Calculations on Pt2ScCa (P4/mmm, tetragonal) with DFT (r2SCAN) yield a quadrupole coupling size (Sc) of 4.83 MHz and a highest NQR line (Sc) of 1.03 MHz. With r2SCAN+U, we obtain for PuKRbF6 (P-31c, trigonal) a quadrupole coupling size (K) of 2.56 MHz, a highest NQR line (K) of 1.30 MHz, a field gradient Vzz (F) of 3.66 ×10²¹ V/m² and a field gradient's asymmetry (F) of 0.12.